DFT results

## NbSeS (space group R3m)
r2SCAN+rVV10 results
mean atomic volume: 21.0 Å³/atom

## Ga2Al10O17 (space group R3m)
DFT-r2SCAN results
mean atomic volume: 10.8 Å³/atom

## NbSn2Se6 (space group C2/m), at 2 GPa
r2SCAN+D3(BJ) results
mean atomic volume: 24.0 Å³/atom

## Ta4VC2N3 (space group P3m1)
SevenNet-0 (machine-learned potential) results
mean atomic volume: 10.9 Å³/atom